First-principles data

Compound & Symmetry & Functional & Formation energy [eV per atom] & experiment \\
\hline
SrPd2Bi2 & P21/m & r2SCAN+rVV10 & -0.6 & - \\
SrPtO3 & Cmcm & r²SCAN & -1.7 & - \\
TaRu & P4/mmm & r²SCAN & -0.4 & - \\
AgAsSe2 & R-3m & rev-vdW-DF2 & -0.1 & AgAsSe2 (phase not stated): formation enthalpy = -54.4 kJ/mol (298 K, EMF) \\